{"compound": "monoclinic ZrO₂", "space_group": "#14", "system": "defect pair of Ca on the Zr site and Sr on the Zr site", "method": "DFT (r2SCAN)", "remark": "the host may rearrange around Ca_Zr–Sr_Zr(-2)", "transition level above valence band (-2/-4) [eV]": 1.32}
{"compound": "ordered Mg₀.₇₅Zn₀.₂₅O", "space_group": "#65", "system": "Al on the Mg site, Wyckoff position 2a (0, 0, 0)", "method": "DD-RSH-CAM", "transition level above valence band (+1/0) [eV]": 7.12, "transition level below conduction band (+1/0) [eV]": 0.03}
{"compound": "ZrMo2O8", "space_group": "C2/m", "system": "Zr on Mo's site", "method": "DD-RSH-CAM", "transition level above valence band (+4/+2) [eV]": 2.67, "transition level below conduction band (+4/+2) [eV]": 3.25, "transition level above valence band (+2/+1) [eV]": 2.83, "transition level below conduction band (+2/+1) [eV]": 3.08, "transition level above valence band (-1/-2) [eV]": 3.23, "transition level below conduction band (-1/-2) [eV]": 2.69}
{"compound": "Au2 O10 Se3", "space_group": "#36", "system": "Cd on the Au site", "method": "r2SCAN+rVV10 with HSE06 band edges", "remark": "further charges may be stable", "transition level above valence band (0/-1) [eV]": 1.21, "transition level below conduction band (0/-1) [eV]": 1.45}
{"compound": "pre-perovskite PbTiO₃", "space_group": "#87", "system": "Nb on the Ti site", "method": "DD-RSH-CAM", "transition level above valence band (+1/0) [eV]": 3.58, "transition level below conduction band (+1/0) [eV]": 0.76}
{"compound": "lutetium hafnium oxide Lu₄Hf₃O₁₂", "space_group": "#2", "system": "Lu self-interstitial", "method": "r2SCAN with HSE06 band edges", "remark": "further charges may be stable", "transition level above valence band (+3/+2) [eV]": 4.52, "transition level below conduction band (+3/+2) [eV]": 1.68, "transition level above valence band (+2/+1) [eV]": 4.67, "transition level below conduction band (+2/+1) [eV]": 1.53}
{"compound": "Na₂CaP₂S₆·8H₂O", "space_group": "#15", "system": "H vacancy, 8f site at (0.14, 0.5, 0.8)", "method": "hybrid DFT (HSE06)", "transition level above valence band (+1/-1) [eV]": 1.64, "transition level below conduction band (+1/-1) [eV]": 2.83}
{"compound": "MgGa4O7", "space_group": "C2/c", "system": "Dy on Mg's site", "method": "hybrid DFT (HSE06)", "remark": "4f levels left out", "transition level above valence band (+1/0) [eV]": 4.47, "transition level below conduction band (+1/0) [eV]": 0.04}
{"compound": "cesium yttrium cadmium selenide CsYCdSe₃", "space_group": "#63", "system": "Y vacancy", "method": "hybrid DFT (HSE06)", "remark": "further charges may be stable", "transition level above valence band (+1/-1) [eV]": 0.94, "transition level below conduction band (+1/-1) [eV]": 2.20, "transition level above valence band (-1/-3) [eV]": 1.47, "transition level below conduction band (-1/-3) [eV]": 1.67}
{"compound": "bismuth indium selenide BiIn₂Se₄", "space_group": "#126", "system": "N on the Se site", "method": "r2SCAN+rVV10 with HSE06 band edges", "remark": "further charges may be stable", "transition level above valence band (+1/-1) [eV]": 0.56, "transition level below conduction band (+1/-1) [eV]": 1.73}
{"compound": "Bi4 Ge3 O12", "space_group": "#220", "system": "O vacancy", "method": "r2SCAN with HSE06 band edges", "remark": "further charges may be stable", "transition level above valence band (+2/0) [eV]": 1.93, "transition level below conduction band (+2/0) [eV]": 3.03}
{"compound": "lithium magnesium osmium hydride LiMg₄Os₂H₁₃", "space_group": "#194", "system": "Os vacancy", "method": "hybrid DFT (HSE06)", "remark": "further charges may be stable", "transition level above valence band (+2/0) [eV]": 2.49, "transition level below conduction band (+2/0) [eV]": 2.10, "transition level above valence band (0/-2) [eV]": 3.36, "transition level below conduction band (0/-2) [eV]": 1.23}
{"compound": "indium tungsten oxide In₆WO₁₂", "space_group": "#148", "system": "Sn on the In site", "method": "r2SCAN with HSE06 band edges", "remark": "further charges may be stable", "transition level above valence band (+1/0) [eV]": 3.47, "transition level below conduction band (+1/0) [eV]": 0.23}
{"compound": "zirconium titanium oxide Zr₅Ti₇O₂₄", "space_group": "#7", "system": "O self-interstitial", "method": "r2SCAN with HSE06 band edges", "transition level above valence band (+1/0) [eV]": 1.14, "transition level below conduction band (+1/0) [eV]": 3.70, "transition level above valence band (0/-2) [eV]": 2.23, "transition level below conduction band (0/-2) [eV]": 2.61}
{"compound": "β-SnS", "system": "Sn self-interstitial", "method": "hybrid DFT (HSE06)", "remark": "further charges may be stable; By its imaginary polar vibration the perfect crystal would distort at 0 K, and these numbers are for the undistorted form", "transition level above valence band (+2/+1) [eV]": 0.56, "transition level below conduction band (+2/+1) [eV]": 0.00, "transition level above valence band (+1/0) [eV]": 0.56, "transition level below conduction band (+1/0) [eV]": 0.00}
{"compound": "Cu1 O1 Sb1 Se2 Sr1", "space_group": "#11", "system": "Te on the Sb site", "method": "hybrid DFT (HSE06)", "remark": "further charges may be stable", "transition level above valence band (+1/-1) [eV]": 1.01, "transition level below conduction band (+1/-1) [eV]": 0.85, "transition level above valence band (-1/-3) [eV]": 1.49, "transition level below conduction band (-1/-3) [eV]": 0.37}
{"compound": "Na2Mg2NiH6", "space_group": "Pnma", "system": "Ni vacancy", "method": "r2SCAN with HSE06 band edges", "transition level above valence band (+2/0) [eV]": 0.05, "transition level below conduction band (+2/0) [eV]": 2.55}
{"compound": "BiIrSe", "space_group": "P213", "system": "Br on Se's site", "method": "DD-RSH-CAM", "remark": "further charges may be stable", "transition level above valence band (+1/0) [eV]": 1.01, "transition level below conduction band (+1/0) [eV]": 0.00}
{"compound": "a-Ta₂₈.₅₇O₇₁.₄₃", "system": "P on the Ta site, site-to-site average", "method": "hybrid DFT (HSE06)", "remark": "this method failed its lab check; a learned potential made the glass; the carrier often lies away from the defect", "transition level above valence band (+1/0) [eV]": 1.00, "transition level below conduction band (+1/0) [eV]": 3.88, "transition level above valence band (0/-1) [eV]": 4.63, "transition level below conduction band (0/-1) [eV]": 0.25, "transition level above valence band (-1/-2) [eV]": 3.83, "transition level below conduction band (-1/-2) [eV]": 1.06}
{"compound": "m-HfO₂", "system": "defect pair of Mg on the Hf site and S on the O site", "method": "DFT (r2SCAN)", "transition level above valence band (+2/0) [eV]": 1.71, "transition level above valence band (0/-2) [eV]": 1.77}
{"compound": "strontium gallium aluminum selenide Sr₂GaAlSe₅", "space_group": "#36", "system": "F on the Se site, Wyckoff position 4a (0, 0.28, 0.02)", "method": "r2SCAN+rVV10 with HSE06 band edges", "transition level above valence band (+1/0) [eV]": 2.24, "transition level below conduction band (+1/0) [eV]": 0.03}
{"compound": "Cu2ZnGeTe3S", "space_group": "Cm", "system": "Zn vacancy", "method": "r2SCAN+rVV10 with HSE06 band edges", "transition level above valence band (0/-1) [eV]": 0.05, "transition level below conduction band (0/-1) [eV]": 0.44, "transition level above valence band (-1/-2) [eV]": 0.18, "transition level below conduction band (-1/-2) [eV]": 0.31}
{"compound": "PtP2S6", "space_group": "C2", "system": "F on S's site, site 4c at 0.24 -0.0 0.76", "method": "hybrid DFT (HSE06)", "transition level above valence band (+1/0) [eV]": 0.52, "transition level below conduction band (+1/0) [eV]": 1.39, "transition level above valence band (0/-1) [eV]": 1.72, "transition level below conduction band (0/-1) [eV]": 0.19}
{"compound": "C1 Ca1 N2", "space_group": "#166", "system": "Ca vacancy", "method": "hybrid DFT (HSE06)", "transition level above valence band (0/-2) [eV]": 0.97, "transition level below conduction band (0/-2) [eV]": 3.85}